PET-OMAD-S (machine-learned potential) run on inverse perovskite Sc₃AlC finished: lowest Γ-point phonon frequency excluding acoustic modes (imaginary reported as negative) = 182.2 cm^-1, average linear CTE at room temperature = 7.799 ppm/°C, Grüneisen γ(300 K) = 1.136, Cp (300 K) = 108.25 J/(mol K), third-law entropy at 298.15 K = 118.65 J/(mol K)
PET-OMAD-S (machine-learned potential) run on copper (Cu) finished: average linear CTE at room temperature = 15.73 ppm/°C, Grüneisen γ(300 K) = 2.081, Cp (300 K) = 24.19 J/(mol K), third-law entropy at 298.15 K = 31.74 J/(mol K); vs expt.: linear thermal expansion coefficient 16 10⁻⁶/K, Grüneisen parameter 2.02 (fcc, 298 K), heat capacity 24.5 J/(mol K) (300 K), standard entropy 33 J/(mol K) (298 K)